Simulation summary

- Zr3Ir2PdIn2Al [Amm2]: r²SCAN interband ε2 (3 eV) 15, interband ε2 (5 eV) 11
- Sr2CoNbO6 [Fm-3m], at 300 K: r2SCAN+U lattice thermal conductivity 8.7 W/(m K), isotopically pure lattice thermal conductivity 8.7 W/(m K), lattice thermal conductivity in 100 nm grains 7.2 W/(m K), lattice thermal diffusivity 3.2 mm²/s, isochoric heat capacity 2.74 MJ/(m³ K), heat capacity weighted anharmonic linewidth percent of frequency 1.8